Computed values

[HSE06 + SOC] InS (space group #166), n-type carriers: thermopower S with 1e+18 carriers/cm³ at 300 K = -278 μV/K, thermopower S with 1e+19 carriers/cm³ at 300 K = -110 μV/K, thermopower S with 1e+20 carriers/cm³ at 300 K = -29 μV/K